First-principles data

When cubic FeRhPdGa intermetallic (space group F-43m) is calculated with revTPSS (remark: another spin order may be lower), the magnetic moment per formula unit is 3.44 μB.
When orthorhombic zirconium copper germanide Zr2CuGe4 (space group Cmcm) is calculated with r²SCAN, the magnetic moment per formula unit is 0.00 μB.